trigonal CsCdMn$_{2}$Br$_{8}$ (P-3) was studied in hybrid DFT (HSE06), where its computed band-gap energy equals 0.00 eV. Within hybrid DFT (HSE06), monoclinic Be$_{2}$Ge$_{2}$P$_{3}$As (C2) is found to have a computed band-gap energy of 1.46 eV. Within hybrid DFT (HSE06), triclinic C$_{16}$H$_{10}$Cu$_{3}$N$_{7}$S$_{3}$ (P1) is found to have a computed band-gap energy of 2.42 eV. rhombohedral Cd$_{3}$Y$_{2}$O$_{6}$ (R3m) was studied in evGW0@r²SCAN, where its computed band-gap energy equals 2.15 eV.